{"compound": "K4OBr2", "space_group": "I4/mmm", "method": "PBE", "density ρ [g cm⁻³]": 2.41, "energy relative to competing phases [meV/atom]": -4, "crystal binding energy relative to isolated atoms [eV/atom]": 2.80}
{"compound": "YBr", "space_group": "P-3m1, trigonal", "system": "2D sheet, 2-layer stack", "method": "rVV10", "cleavage energy E_cl [J/m²]": 0.30}
{"compound": "MnLiNaS2", "space_group": "P3m1, trigonal", "method": "r2SCAN+rVV10", "cell volume per atom [Å³/atom]": 18.6}
{"compound": "Co3NiBeB3", "space_group": "Pm", "method": "PBEsol", "net magnetic moment μ [μB per atom]": 0.00}
{"compound": "Cu2Cs3Br5", "space_group": "Cmcm, orthorhombic", "method": "HSE06", "calculated lowest direct bandgap [eV]": 3.59}
{"compound": "TiSiC2", "space_group": "P-4m2, tetragonal", "system": "+2% biaxial (110) strain at constant perpendicular cell length", "method": "PBE", "average electron effective mass [m_0]": 0.50}
{"compound": "HgAs2O6", "space_group": "P-31m, trigonal", "method": "PBEsol", "remark": "without LO-TO splitting", "top zone-centre optical mode [cm⁻¹]": 704}
{"compound": "B1 KBr", "method": "GW (G0W0 from LDA)", "calculated lowest direct bandgap [eV]": 6.997, "observed": "band gap = 7.6 eV"}
{"compound": "Sn2InCl5", "space_group": "P21/c, monoclinic", "method": "r2SCAN", "net magnetic moment μ [μB per atom]": 0.00}
{"compound": "Co3Yb", "space_group": "R-3m, rhombohedral", "method": "r2SCAN", "maximum local magnetic moment [μ_B]": 1.93, "μ_0M [T]": 0.98, "spin polarization ratio at the Fermi energy (absolute value) [%]": 71, "ferromagnetic stabilization energy relative to the lowest competing magnetic order [meV per magnetic atom]": 84}
{"compound": "CsTlCu2Se2", "space_group": "P4mm", "method": "r2SCAN", "density ρ [g cm⁻³]": 6.72, "energy relative to competing phases [meV/atom]": 61, "crystal binding energy relative to isolated atoms [eV/atom]": 3.14}
{"compound": "PbNa", "space_group": "R-3m, rhombohedral", "method": "r2SCAN+rVV10", "enthalpy of formation [eV/atom]": -0.21, "observed": "PbNa (I41/acd): formation enthalpy = -45.9 kJ/mol (298 K)"}